Calculated properties

anti-Th3P4-type La4Sb3 by r2SCANh -> unit cell volume 916.2 Å³, number of atoms in the cell 28
Ga12Te9Se2S (space group P31m) by r2SCAN+D3(BJ) -> unit cell volume 688.8 Å³, number of formula units Z 1, volume per atom 28.70 Å³
cubic CaF2 by PET-MAD-S 1.6 (machine-learned potential) -> unit cell volume (12 atoms) 162.0 Å³
KBiHf2O6 (space group #38) by r²SCAN -> unit-cell volume (Z = 2) 279.9 Å³, volume per atom 14.00 Å³
Re4Si7 (space group #8) by revPBE+D3 -> cell volume 585.2 Å³, number of atoms in the cell 44, volume per atom 13.30 Å³
CuVO4 (space group #74) by r2SCAN+U+rVV10 -> volume of the unit cell (24 atoms) 255.1 Å³
Ca3Zn4 (space group #71) by r²SCAN -> conventional cell volume 339.8 Å³, number of atoms in the cell 14
Ba2LaPO6 (space group #225) by revPBE -> unit cell volume 581.9 Å³, number of formula units Z 4
GaP by GFN1-xTB (tight binding) -> conventional cell volume 180.3 Å³, number of atoms in the cell 8, volume per atom 22.54 Å³
La4Co3O10 (space group #139) by SevenNet-l3i5 (machine-learned potential) -> unit cell volume (34 atoms) 422.1 Å³
MgPSe3 (space group #148) by r2SCAN+rVV10 -> volume of the conventional unit cell (hexagonal axes, 30 atoms) 714.6 Å³
BiSb (space group #160) by PBEsol -> cell volume V (hexagonal axes, 6 atoms) 193.2 Å³
Ti4Mo3 (space group #8) by r²SCAN -> cell volume 226.2 Å³, number of atoms in the cell 14
Mn31CrN32 (space group #139) by r²SCAN -> unit cell volume (128 atoms) 1176 Å³
Ba3(AsO4)As (space group #160) by r2SCAN+rVV10 -> cell volume (hexagonal axes) 584.3 Å³, number of atoms in the cell 27
MnRh5S8 (space group #216) by r²SCAN -> conventional cell volume (56 atoms) 978.3 Å³
CdCl2-type NiCl2 by r2SCAN+rVV10 -> unit cell volume (hexagonal axes, 9 atoms) 176.6 Å³
FeNi3 (space group P4/mmm) by r2SCAN-L (remark: not the ground state) -> conventional cell volume 43.72 Å³, number of atoms in the cell 4, volume per atom 10.93 Å³
Ba2CdBi2 (space group #36) by PBEsol -> unit cell volume (20 atoms) 768.4 Å³
TaNb2Te5 (space group #12) by r2SCAN+rVV10 -> conventional cell volume 833.6 Å³, number of atoms in the cell 32
AuCu2S2 (space group I4/mmm) by PBEsol -> volume of the unit cell (Z = 2) 163.2 Å³
RbSbF3Br (space group #2) by r²SCAN -> conventional cell volume (Z = 2) 270.4 Å³
Hf4FeSi (space group #124) by SevenNet-l3i5 (machine-learned potential) -> unit cell volume (Z = 2) 223.1 Å³, volume per atom 18.59 Å³
ScAlF6 (space group R-3) by r²SCAN -> conventional cell volume (hexagonal axes, Z = 3) 309.2 Å³